Computed values

At the r2SCAN+rVV10 level, O20 Sn9 Ti1 in C2/m, #12 shows a mass density of 6.72 g/cc, a formation energy ΔEcp relative to the most competing phases of 10 meV per atom and a cohesion energy of 5.19 eV/atom.
According to HSE06, Bi1 Br6 Li2 Tl1 in R-3, #148 has a mass density of 4.383 g/cc, a mean nearest-neighbour (NN) spacing of 2.813 angstrom, an a of 7.022 angstrom, a lattice constant c of 24.14 angstrom and an average distance from the Bi site to its 6 nearest neighbors of 2.864 angstrom.